Computed values

orthorhombic Al2PtY (space group Cmcm) by r²SCAN → computed band gap 0.00 eV
cubic Ga3Na4Ge3O12Cl (space group P-43n) by r²SCAN → bulk modulus 56 GPa
monoclinic ZnHg2Se3 (space group Cc) by r2SCAN+rVV10 → field gradient Vzz (Zn) -0.52 ×10²¹ V/m², field gradient's asymmetry (Zn) 0.15, quadrupole coupling size (Zn) 1.54 MHz, highest NQR line (Zn) 0.460 MHz
Al4SbAs3 (space group P21) by PET-OMAD-S+D3(BJ) (machine-learned potential) → lowest optical phonon at the zone centre (negative if imaginary) 64.38 cm⁻¹
monoclinic Sr4Ge5Si2 (space group P2/m) by r²SCAN → colour CIELAB (L*) 73, colour CIELAB (a*) -1, colour CIELAB (b*) -3, colour CIELAB (C*) 3
tetragonal Ta2CrO6 (space group P4_2/mnm) by r2SCAN+U → plasma frequency 1.84 eV, rms Fermi velocity 2.62 ×10⁵ m/s, resistivity times mean free path 41.1 ×10⁻¹⁶ Ω m², lowest plasma frequency 0.98 eV, highest plasma frequency 2.14 eV, resistivity times mean free path along best axis 31.2 ×10⁻¹⁶ Ω m²
Ba4LaIn5 (space group P4/mmm) by r²SCAN → electrons per atom (filled shells, Ba 5p) 5.9, band centre from the Fermi level (filled shells, Ba 5p) -14.10 eV, electrons per atom (filled shells, La 5d) 2.2, band centre from the Fermi level (filled shells, La 5d) -1.84 eV, electrons per atom (filled shells, La 4f) 0.1, band centre from the Fermi level (filled shells, La 4f) -0.95 eV
Ti0.233Zr0.767C (space group Fm-3m), random alloy by r²SCAN → formation energy -0.94 eV per atom
Li6OCl4 (space group R-3c) by r²SCAN → electrons per atom (filled shells, O 2p) 5.6, band centre from the valence band top (filled shells, O 2p) -0.78 eV, electrons per atom (filled shells, Cl 3p) 5.7, band centre from the valence band top (filled shells, Cl 3p) -2.82 eV
TlNi2S3 (space group P-3m1) by r²SCAN → band centre from the valence band top (filled shells, S 3p) -3.65 eV
tetragonal Pd2PtTi (space group P4/mmm) by GGA-PBEsol (remark: without LO-TO splitting) → highest zone-center phonon frequency 216 cm⁻¹
monoclinic Ba2HIO6 (space group Cm) by r²SCAN → volume 14.8 Å³ per atom